Q: What does r²SCAN with HSE06 band edges give for a Ti(i) center in PX-phase lead titanium oxide (remark: further charges may be stable)?
A: The emission width at 300 K (hole capture at charge +2) is 0.41 eV.

Q: What does r2SCAN give for CaYRh4 in F-43m (remark: metallic, and in good metals electrons carry most of the heat)?
A: The bulk over shear modulus is 2.47, the longitudinal sound speed is 5.25 km/s, the transverse sound speed is 2.69 km/s, the mean sound speed is 3.02 km/s, the Debye temperature is 346 K and the minimum lattice thermal conductivity is 0.88 W/(m K).